Simulation summary

At the r2SCAN level, Al₄Ir₂Y in Pnma, #62 shows a ΔE_hull of 108 meV/atom, a cohesive energy per atom of 5.54 eV/atom, a N(EF) of 0.50 per eV per atom, a bare Sommerfeld coefficient of 8.26 mJ/(mol K²), a ρ of 8.07 g/cm³ and a DFT+SOC formation energy of -0.854 eV/atom. At the r2SCAN level, Al₂Au₈Pd in C2/m, #12 shows a ΔE_hull of 66 meV/atom, a cohesive energy per atom of 3.71 eV/atom, a N(EF) of 0.29 per eV per atom, a bare Sommerfeld coefficient of 7.6 mJ/(mol K²), a ρ of 15.69 g/cm³ and a DFT+SOC formation energy of -0.211 eV/atom. At the r2SCAN level, HfZrRuIr in F-43m shows a ΔE_hull of 80 meV/atom, a cohesive energy per atom of 7.21 eV/atom, a N(EF) of 0.53 per eV per atom, a bare Sommerfeld coefficient of 5.04 mJ/(mol K²), a ρ of 13.44 g/cm³ and a DFT+SOC formation energy of -0.841 eV/atom. According to r2SCAN, Al₁₂Pd₆Sr in R-3m, #166 has a ΔE_hull of 72 meV/atom, a cohesive energy per atom of 4.29 eV/atom, a N(EF) of 0.19 per eV per atom, a bare Sommerfeld coefficient of 8.7 mJ/(mol K²) and a ρ of 5.34 g/cm³. According to r2SCAN, ZnRh₃La₂ in R-3m, #166 has a ΔE_hull of 0.0 meV/atom, a cohesive energy per atom of 5.02 eV/atom, a N(EF) of 0.49 per eV per atom, a bare Sommerfeld coefficient of 6.90 mJ/(mol K²) and a ρ of 9.54 g/cm³. According to r2SCAN+rVV10, Ba2NpSbS6 in P4/mmm has a ΔE_hull of 128 meV/atom, a cohesive energy per atom of 4.64 eV/atom, a N(EF) of 0.31 per eV per atom, a bare Sommerfeld coefficient of 7.3 mJ/(mol K²), a ρ of 5.06 g/cm³ and a DFT+SOC formation energy of -1.585 eV/atom. According to r2SCAN, Al₃Au₄Zr in R-3m, #166 has a ΔE_hull of 71 meV/atom, a cohesive energy per atom of 4.23 eV/atom, a N(EF) of 0.31 per eV per atom, a bare Sommerfeld coefficient of 5.76 mJ/(mol K²), a ρ of 11.6 g/cm³ and a DFT+SOC formation energy of -0.488 eV/atom. According to r2SCAN, Ga₃Rh₂Mn in P4/mmm, #123 has a ΔE_hull of 50 meV/atom, a cohesive energy per atom of 4.30 eV/atom, a N(EF) of 0.28 per eV per atom, a bare Sommerfeld coefficient of 3.96 mJ/(mol K²) and a ρ of 9.50 g/cm³. According to r2SCAN, Pd₃LaO₄ in Pm-3n, #223 has a ΔE_hull of 31 meV/atom, a cohesive energy per atom of 4.99 eV/atom, a N(EF) of 0.39 per eV per atom, a bare Sommerfeld coefficient of 7.28 mJ/(mol K²) and a ρ of 8.38 g/cm³. According to r2SCAN, RuAcPN in P4/nmm, #129 has a ΔE_hull of 0.0 meV/atom, a cohesive energy per atom of 5.78 eV/atom, a N(EF) of 0.26 per eV per atom, a bare Sommerfeld coefficient of 2.48 mJ/(mol K²), a ρ of 9.21 g/cm³ and a DFT+SOC formation energy of -1.276 eV/atom. According to r2SCAN+rVV10, CuAgI₂Br₆ in P-1, #2 has a ΔE_hull of 37 meV/atom, a cohesive energy per atom of 2.12 eV/atom, a N(EF) of 0.23 per eV per atom, a bare Sommerfeld coefficient of 5.3 mJ/(mol K²), a ρ of 5.20 g/cm³ and a DFT+SOC formation energy of -0.214 eV/atom. According to r2SCAN, YMo2SiC in Cmcm has a ΔE_hull of 23 meV/atom, a cohesive energy per atom of 6.02 eV/atom, a N(EF) of 0.44 per eV per atom, a bare Sommerfeld coefficient of 5.20 mJ/(mol K²) and a ρ of 6.61 g/cm³. At the r2SCAN level, IrY₃ in Cmcm, #63 shows a ΔE_hull of 38 meV/atom, a cohesive energy per atom of 5.43 eV/atom, a N(EF) of 0.92 per eV per atom, a bare Sommerfeld coefficient of 8.64 mJ/(mol K²), a ρ of 6.98 g/cm³ and a DFT+SOC formation energy of -0.554 eV/atom. At the r2SCAN level, ZnPt₃Ca₂Si₄ in P-4m2, #115 shows a ΔE_hull of 0.0 meV/atom, a cohesive energy per atom of 5.01 eV/atom, a N(EF) of 0.35 per eV per atom, a bare Sommerfeld coefficient of 8.3 mJ/(mol K²), a ρ of 8.04 g/cm³ and a DFT+SOC formation energy of -0.865 eV/atom. At the r2SCAN level, VPd14Ga in P4/mmm shows a ΔE_hull of 29 meV/atom, a cohesive energy per atom of 4.26 eV/atom, a N(EF) of 1.07 per eV per atom, a bare Sommerfeld coefficient of 40.5 mJ/(mol K²) and a ρ of 11.34 g/cm³. According to r2SCAN, Cu₃La₂Si₃ in Amm2, #38 has a ΔE_hull of 3 meV/atom, a cohesive energy per atom of 4.83 eV/atom, a N(EF) of 0.35 per eV per atom, a bare Sommerfeld coefficient of 6.56 mJ/(mol K²) and a ρ of 6.14 g/cm³. According to r2SCAN, In₈CuSc₂ in P4/mmm, #123 has a ΔE_hull of 25 meV/atom, a cohesive energy per atom of 3.12 eV/atom, a N(EF) of 0.39 per eV per atom, a bare Sommerfeld coefficient of 10.0 mJ/(mol K²) and a ρ of 7.27 g/cm³. At the r2SCAN level, Zr₅Sc₃ in Cmmm, #65 shows a ΔE_hull of 75 meV/atom, a cohesive energy per atom of 5.01 eV/atom, a N(EF) of 1.47 per eV per atom, a bare Sommerfeld coefficient of 27.76 mJ/(mol K²) and a ρ of 5.19 g/cm³. At the r2SCAN level, NbTiHf in C2/m, #12 shows a ΔE_hull of 69 meV/atom, a cohesive energy per atom of 5.77 eV/atom, a N(EF) of 1.05 per eV per atom, a bare Sommerfeld coefficient of 7.44 mJ/(mol K²), a ρ of 9.17 g/cm³ and a DFT+SOC formation energy of 0.057 eV/atom. At the r2SCAN level, Rh₅Mg₃Si₂ in P4/mbm, #127 shows a ΔE_hull of 54 meV/atom, a cohesive energy per atom of 4.89 eV/atom, a N(EF) of 0.31 per eV per atom, a bare Sommerfeld coefficient of 7.2 mJ/(mol K²) and a ρ of 7.20 g/cm³. According to r2SCAN, Cu₄NdP₂ in Pnnm, #58 has a ΔE_hull of 0.0 meV/atom, a N(EF) of 0.19 per eV per atom, a bare Sommerfeld coefficient of 3.08 mJ/(mol K²) and a ρ of 7.42 g/cm³. According to r2SCAN, Co₃Hf₂Sc₂ in R-3m, #166 has a ΔE_hull of 152 meV/atom, a cohesive energy per atom of 5.18 eV/atom, a N(EF) of 0.46 per eV per atom, a bare Sommerfeld coefficient of 7.63 mJ/(mol K²), a ρ of 8.63 g/cm³ and a DFT+SOC formation energy of -0.194 eV/atom. According to r2SCAN, PtIrNiTi in Pmmm, #47 has a ΔE_hull of 2 meV/atom, a cohesive energy per atom of 6.29 eV/atom, a N(EF) of 0.34 per eV per atom, a bare Sommerfeld coefficient of 3.24 mJ/(mol K²), a ρ of 15 g/cm³ and a DFT+SOC formation energy of -0.749 eV/atom. According to r2SCAN, IrNiO₄ in I4₁md, #109 has a ΔE_hull of 0.0 meV/atom, a cohesive energy per atom of 4.82 eV/atom, a N(EF) of 0.32 per eV per atom, a bare Sommerfeld coefficient of 4.50 mJ/(mol K²), a ρ of 8.81 g/cm³ and a DFT+SOC formation energy of -0.981 eV/atom.